DFT results

Calculations on ZnHg2SSe2 (Cmc21) with mBEEF yield a unit cell volume (24 atoms) of 624.6 Å³ and a volume per atom of 26.02 Å³.

Calculations on CuTe2 (Pa-3) with DFT-r2SCAN yield a cell volume (Z = 4) of 292.4 Å³ and a volume per atom of 24.37 Å³.

Calculations on LaCuGeTe$_2$Se (Cmcm, No. 63) with r²SCAN+rVV10 yield a unit cell volume (24 atoms) of 605.5 Å³ and a volume per atom of 25.23 Å³.

With r²SCAN+rVV10, we obtain for Au2SiS4 (P2/c) a volume of the unit cell (14 atoms) of 338.0 Å³.

With DFT-r2SCAN, we obtain for BaMg$_2$Ag$_2$In$_2$ (R$\bar{3}$m, No. 166) a unit-cell volume (hexagonal axes, Z = 3) of 548.5 Å³.

With DFT-r2SCAN, we obtain for Zr$_3$SiN (Cmcm, No. 63) a unit cell volume of 332.2 Å³ and a number of atoms in the cell of 20.

With DFT-r2SCAN, we obtain for CoVTe₂ (P-3m1) a conventional cell volume of 83.04 Å³, a number of atoms in the cell of 4 and a volume per atom of 20.76 Å³.

Calculations on Li3CoFe3O8 (P1) with r²SCAN+U yield a conventional cell volume of 178.2 Å³ and a number of formula units Z of 1.

Calculations on Tl2ReTc3O16 (P-1) with r²SCAN+rVV10 yield a volume of the unit cell (Z = 2) of 714.1 Å³.

Calculations on La3Ta2N6 (I4/mmm) with DFT-r2SCAN yield a unit-cell volume (Z = 2) of 334.3 Å³.

Calculations on PbSn$_3$Se$_8$ (Cmmm, No. 65) with PET-OMat-S (machine-learned potential) yield a cell volume (Z = 2) of 712.7 Å³ and a volume per atom of 29.70 Å³.

Calculations on Ba$_3$Er$_4$O$_9$ (R3, No. 146) with DFT-r2SCAN yield a volume of the unit cell (hexagonal axes, Z = 3) of 793.0 Å³.

Calculations on Al$_4$Sb$_3$As (P$\bar{4}$3m, No. 215) with MACE-MPA-0 (machine-learned potential) yield a conventional cell volume of 224.8 Å³ and a number of formula units Z of 1.

Calculations on SnSiO$_4$ (P222$_1$, No. 17) with rigid-ion Morse (force field) yield a volume of the unit cell of 265.6 Å³, a number of formula units Z of 2 and a volume per atom of 22.13 Å³.

Calculations on HfNbMo3 (R3m) with OFR2 yield a unit-cell volume (hexagonal axes) of 250.9 Å³, a number of formula units Z of 3 and a volume per atom of 16.72 Å³.

Calculations on HfZr$_3$Si$_2$ (Fmm2, No. 42) with DFT-r2SCAN yield a conventional cell volume of 460.3 Å³ and a number of formula units Z of 4.

Calculations on In2Ga2NAs3 (Pm) with PET-OMat-S (machine-learned potential) yield a unit cell volume of 183.0 Å³ and a number of formula units Z of 1.

With revTPSS, we obtain for 3C-GaP a cell volume V of 161.8 Å³ and a number of formula units Z of 4.

With DFT (LDA), we obtain for AlInN2 (P-4m2) a volume of the unit cell (4 atoms) of 49.57 Å³.

With DFT-PBEsol, we obtain for TaMnNi$_2$ (P4/mmm, No. 123) a cell volume V of 48.53 Å³ and a number of atoms in the cell of 4.

With DFT-r2SCAN, we obtain for Sr$_2$UNiO$_6$ (Fm$\bar{3}$m, No. 225) a cell volume (40 atoms) of 545.1 Å³ and a volume per atom of 13.63 Å³.

Calculations on Pu$_2$HBr$_3$ (C2/m, No. 12) with r²SCAN+U yield a cell volume V of 677.3 Å³, a number of atoms in the cell of 24 and a volume per atom of 28.22 Å³.

Calculations on CaLa$_2$Ir (R$\bar{3}$m, No. 166) with DFT-PBEsol yield a volume of the conventional unit cell (hexagonal axes) of 429.9 Å³, a number of formula units Z of 3 and a volume per atom of 35.83 Å³.

Calculations on C6Cl4S4 (P21/c) with r²SCAN+D3(BJ) yield a unit cell volume of 557.4 Å³ and a number of formula units Z of 2.

With DFT-r2SCAN, we obtain for TaMnNi$_5$Rh (Pmmm, No. 47) a volume of the conventional unit cell of 97.05 Å³ and a number of formula units Z of 1.

With PET-MAD-S 1.6 (machine-learned potential), we obtain for K$_2$Na$_2$Pb$_2$P$_3$N (Fmm2, No. 42) a cell volume (40 atoms) of 1145 Å³ and a volume per atom of 28.61 Å³.

Calculations on Mn3TiO6 (R3) with r²SCAN+U yield a cell volume V (hexagonal axes, Z = 3) of 307.8 Å³.

Calculations on Sr$_2$BaBN$_3$ (P4/mmm, No. 123) with DFT-r2SCAN yield a unit cell volume (7 atoms) of 133.8 Å³.

Calculations on Si (P2$_1$/m, No. 11) with GFN1-xTB (tight binding) yield a conventional cell volume (10 atoms) of 226.5 Å³.

With DFT-HSE06, we obtain for BaAu$_2$ZnIn (F222, No. 22) a unit cell volume of 502.0 Å³ and a number of atoms in the cell of 20.

Calculations on Na$_5$NpO$_6$ (C2/m, No. 12) with DFT-PBEsol yield a unit-cell volume of 310.1 Å³ and a number of formula units Z of 2.

With DFT-r2SCAN, we obtain for Y5Mg4In (P4/mmm) a cell volume of 274.2 Å³ and a number of formula units Z of 1.